* I6LaLi3 in C2/m, #12, wavelength: 193: HSE06 with independent particles absorption coefficient at 193 nm on HSE06's bands 72.18 per μm, electronic permittivity by independent particles on HSE06's bands 4.07, Abbe number on HSE06's bands 19.2